First-principles data

Within PET-MAD-S 1.6 (machine-learned potential), zinc-blende CdS in F-43m (+3% biaxial strain in the (111) plane) is found to have a mean lattice thermal conductivity at 300 K of 15.69 W/(m K), a lattice thermal conductivity across the c axis at 300 K of 15.90 W/(m K), a lattice thermal conductivity along the c axis at 300 K of 15.27 W/(m K) and a mean lattice thermal conductivity at 300 K with a single isotope of each element of 16.35 W/(m K). Experimentally, CdS (phase not stated) has a thermal conductivity of 20 W/(m K) (along c, 300 K, impurities at least 1e16 cm-3). Experimentally, unstrained CdS (greenockite, P63mc) has a thermal conductivity of 14 W/(m K) (in the basal plane). Experimentally, unstrained CdS (phase not stated) has a thermal conductivity of 0.16 W/(cm K) (300 K, lattice part).